{"formula": "film of CoSi(110) on HfMo2(110)", "xc": "r2SCAN+rVV10", "work of separation [J/m²]": 4.65, "shortest distance across [Å]": 2.34, "contact potential [eV]": 0.98}
{"formula": "GaAlPBi", "sg": "Pmm2", "xc": "r2SCAN meta-GGA", "lowest optical phonon at the zone centre (negative if imaginary) [cm⁻¹]": 64.82, "mean lattice thermal conductivity at 300 K [W/(m K)]": 16.95, "mean lattice thermal conductivity at 300 K with a single isotope of each element [W/(m K)]": 17.07}